Crystal & Space group & Case & Theory & Result \\
\hline
Pd$_2$InGa & P4/mmm & - & SevenNet-l3i5 (machine-learned potential) & lowest zone-center optical phonon frequency (negative if imaginary) 54.47 cm^-1 \\
Mg$_2$Cd$_3$HgS$_6$ & P3m1 & - & PET-OMat-S (machine-learned potential) & lowest zone-center optical phonon frequency (negative if imaginary) 22.20 cm^-1; κ$_l$,avg (300 K) 4.279 W m⁻¹ K⁻¹; κ$_L$ (⊥ c, 300 K) 5.374 W m⁻¹ K⁻¹; c-axis κ$_{lat}$ at 300 K 2.089 W m⁻¹ K⁻¹; average lattice thermal conductivity of the isotopically pure crystal at 300 K 4.399 W m⁻¹ K⁻¹ \\
Hg$_3$ZnSe$_4$ & R3m & -1% isotropic strain within the (11$\bar{2}$0) plane & Stillinger-Weber (force field) & lowest zone-center optical phonon frequency (negative if imaginary) 30.90 cm^-1 \\
CuAu-ordered copper indium disulfide & P$\bar{4}$m2 & - & LDA & lowest zone-center optical phonon frequency (negative if imaginary) 68.00 cm^-1 \\
W$_2$InGaO$_8$ & Imm2 & - & PBEsol & lowest zone-center optical phonon frequency (negative if imaginary) 85.22 cm^-1 \\
Hf$_2$W$_3$ & R$\bar{3}$m & - & r²SCAN & lowest zone-center optical phonon frequency (negative if imaginary) 122.2 cm^-1 \\
InGaTe$_2$ & P3m1 & - & rVV10 & lowest zone-center optical phonon frequency (negative if imaginary) 18.16 cm^-1 \\
Ti$_2$CO & R3m & - & HSE06 & lowest zone-center optical phonon frequency (negative if imaginary) 234.2 cm^-1 \\
Pb$_5$C$_4$Ge & I$\bar{4}$m2 & +1% biaxial (001) strain at constant perpendicular cell length & r²SCAN & lowest zone-center optical phonon frequency (negative if imaginary) 31.98 cm^-1 \\
Fe$_3$PdP & Pm$\bar{3}$m & - & HSE12 & lowest zone-center optical phonon frequency (negative if imaginary) -31.51 cm^-1 \\
BaCuZn$_2$Ga & Imm2 & - & PBEsol & lowest zone-center optical phonon frequency (negative if imaginary) 26.58 cm^-1 \\
Ta$_4$W & R$\bar{3}$m & under uniaxial strain of -4.5% in the [11$\bar{2}$0] direction, other dimensions fixed & HSE06 & lowest zone-center optical phonon frequency (negative if imaginary) 136.0 cm^-1 \\
Ca$_4$HgO$_5$ & I4/m & - & PBEsol & lowest zone-center optical phonon frequency (negative if imaginary) 97.54 cm^-1 \\
MgZnO$_2$ & Pmc2$_1$ & - & r²SCAN & lowest zone-center optical phonon frequency (negative if imaginary) 99.40 cm^-1; average ε$_∞$ 3.389; orientationally averaged refractive index in the long-wavelength limit 1.841 \\
TaNbPt4Al6 & I4/mmm & - & PET-OMat-S (machine-learned potential) & lowest zone-center optical phonon frequency (negative if imaginary) 56.98 cm^-1 \\
Zr$_3$S$_2$Te$_4$ & P3m1 & - & rVV10 & lowest zone-center optical phonon frequency (negative if imaginary) 19.34 cm^-1 \\